According to r2SCAN+U+rVV10, KBiCuCl₆ (C2, no. 5) has a total magnetic moment per atom of 0.1 μ_B/atom.

According to r2SCAN+rVV10, UTa₂OS₆Cl₆ (P1̄, no. 2) has a total magnetic moment per atom of 0.1 μ_B/atom.

According to RS-DDH, LaCrCl₆ (Fm3̄m, no. 225) has a total magnetic moment per atom of 0.4 μ_B/atom.

At the r2SCAN+D4 level, SbAs₂TeSe₂ (P3̄m1, no. 164) shows a total magnetic moment per atom of 0.0 μ_B/atom.